Compound; Symmetry; Case; Method; Remark; Result
Li2Na2HfTe4; C222; -; r²SCAN; -; "lowest optical phonon frequency at Γ (imaginary shown as negative) -33.37 cm^-1; average high-frequency dielectric constant 2.724; polarization-averaged long-wavelength refractive index 1.650"
AgSnF6; P-1; -; GGA-PBEsol; -; calculated energy band gap 0.00 eV
Sc4As3Se; Pm-3m; -; r²SCAN; -; "Poisson's ratio (Hill) 0.224; polycrystalline longitudinal elastic wave velocity vl 5.992 km/s; aggregate shear-wave velocity VS 3.576 km/s; Debye temperature derived from elastic moduli 431.2 K"
GeSi4C4Sn; I-4; -0.75% uniaxial deformation along [001]; vdW-DF2; -; "strain energy per atom 0.547 meV atom⁻¹; applied uniaxial stress (σ > 0 for tension) -1.601 GPa"
ErCuO2; I41/amd; -; HSE; 4f levels left out; calculated minimum vertical gap between the valence and conduction bands 2.62 eV
Cr3Si-type Nb3Al; -; (310) slab; r²SCAN; -; γ_surf 2.24 J/m^2
LuFeZn4; F-43m; -; rMS-RPBEl; -; magnetization M 0.17 Bohr magnetons per atom
SrPO3F; P21/c; at 600 kelvin; r²SCAN; -; cubic anharmonicity of the forces at classical thermal amplitudes as a percentage of the harmonic term 20
Ba2Ca2P2Se; I4/mmm; -; r2SCAN+rVV10; -; "EFG tensor eigenvalue Vzz for Ba -16.7 ×10²¹ V/m²; barium electric field gradient (EFG) asymmetry parameter 0.00; absolute value of eQV_zz/h at the barium nucleus 95.0 MHz; frequency of the uppermost Ba NQR line 47.5 MHz; EFG tensor eigenvalue Vzz for Ca -5.97 ×10²¹ V/m²; calcium electric field gradient (EFG) asymmetry parameter 0.27"
WMo3S4Se4; Pmm2; neutral Se vacancy (next to 2 Mo and 1 W), 24-atom cell, from the pure elements; rVV10; -; E_form 2.79 eV
SrPdZn; P63/mmc; -; r²SCAN; -; worst-axis resistivity scaling figure of merit ρ0 × λ 24.0 ×10⁻¹⁶ Ω m²
La6N4TeS; C2/m; -; GGA-PBEsol; -; lowest optical phonon frequency at Γ (imaginary shown as negative) 67.13 cm^-1